Computed values

r²SCAN+rVV10 gives KCe2S6 [Immm] a magnetization M of 0.11 μB/atom.
r2SCAN gives L12 GaFe<sub>3</sub> [Pm-3m] a magnetization M of 1.82 μB/atom.
r2SCAN gives InAu<sub>2</sub>Ba<sub>5</sub> [I4/mcm] a magnetization M of 0.04 μB/atom.
LDA predicts that a (101) film of CoCaSb<sub>2</sub> (film thickness ~8 Å, plane indexed on the ordered lattice) has a magnetization M of 0.00 μB/atom.